Calculations on Mn2Fe4Al3Sn3 in Imm2 with DFT (r2SCAN) (remark: another spin order may be lower) yield a magnetic moment per formula unit of 13.47 μB. With DFT (r2SCAN), we obtain for potassium cadmium phosphide (KCdP3) in P212121 a magnetic moment per formula unit of 0.00 μB. Calculations on calcite-type zinc carbonate with r²SCAN+rVV10 yield a magnetic moment per formula unit of 0.00 μB. With DFT (r2SCAN), we obtain for titanium iron silicide (Ti2FeSi2) in P4/mbm a magnetic moment per formula unit of 0.00 μB. With DFT (PBEsol), we obtain for cobalt nickel cadmium nitride (Co3Ni3Cd2N2) in P-4m2 (remark: another spin order may be lower) a magnetic moment per formula unit of 3.72 μB. With DFT (PBEsol), we obtain for Se2Te2VW in P3m1 (remark: another spin order may be lower) a magnetic moment per formula unit of 0.81 μB. Calculations on intermetallic LiCa2Pt in Fm-3m with DFT (r2SCAN) yield a magnetic moment per formula unit of 0.00 μB. Calculations on intermetallic Cr2WRh9 in P-3m1 with r²SCAN-L (remark: another spin order may be lower) yield a magnetic moment per formula unit of 3.51 μB. With DFT (r2SCAN), we obtain for yttrium boride (Y7B3) in P63mc a magnetic moment per formula unit of 2.0 μB. Calculations on Rh2AuSn4 in R-3m with DFT (r2SCAN) yield a magnetic moment per formula unit of 0.00 μB. Calculations on cesium beryllium iridium fluoride (CsBeIrF6) in P21/m with DFT (r2SCAN) yield a magnetic moment per formula unit of 0.00 μB. With r²SCAN+U, we obtain for silver iron fluoride (AgFe4F14) in Pnnm a magnetic moment per formula unit of 0.00 μB. With optB86b-vdW, we obtain for Cu2MnS3SiTe in Cm (remark: not the ground state) a magnetic moment per formula unit of 5.00 μB. With rVV10, we obtain for monoclinic MoO2 in P21/c a magnetic moment per formula unit of 0.00 μB. With DFT (r2SCAN), we obtain for CLi5N3 in R32 a magnetic moment per formula unit of 0.00 μB. With PBE+U, we obtain for intermetallic Eu10RuAu3 in P63/mmc (remark: another spin order may be lower) a magnetic moment per formula unit of 74.17 μB. Calculations on NbO2 (niobium dioxide) in P63/mmc with DFT (r2SCAN) (remark: the magnetic order is undecided) yield a magnetic moment per formula unit of 0.00 μB. With DFT (r2SCAN), we obtain for intermetallic Cr7Sn in I4/mmm (remark: doubtful; another spin order may be lower) a magnetic moment per formula unit of 3.36 μB. Calculations on niobium tungsten selenide (NbW7Se16) in P-6m2 with r²SCAN+rVV10 yield a magnetic moment per formula unit of 0.00 μB. With DFT (r2SCAN), we obtain for intermetallic MnNi2Ga3 in P4/mmm (remark: not the ground state) a magnetic moment per formula unit of 0.00 μB. Calculations on Cr3W2O15 in C2 with DFT (r2SCAN) yield a magnetic moment per formula unit of 0.00 μB. With rMGGAC, we obtain for intermetallic Nb2CrFe3 in P63/mmc (remark: doubtful) a magnetic moment per formula unit of 5.63 μB. Calculations on sodium molybdenum thallium fluoride (NaMoTl2F6) in Fm-3m with hybrid DFT (HSE06) yield a magnetic moment per formula unit of 3.0 μB. With hybrid DFT (HSE06), we obtain for aluminum titanium oxide (AlTi15O32) in I-4m2 (remark: the magnetic order is undecided) a magnetic moment per formula unit of 1.00 μB.